DFT results

Q: What does r2SCAN give for Ba$_{3}$SrH$_{6}$N$_{2}$Se$_{12}$ (P$\bar{6}$)?
A: The unit-cell volume is 576.1 Å³ and the number of formula units Z is 1.

Q: What does r2SCAN give for Ce3Co7P5 (I-4m2)?
A: The volume of the unit cell (Z = 2) is 430.5 Å³ and the volume per atom is 14.35 Å³.